formula; space group; functional; r²SCAN band gap including spin–orbit coupling [eV]
orthorhombic Rb₃Mg₂ZnAs₃; No. 59; r2SCAN with spin-orbit coupling; 1.43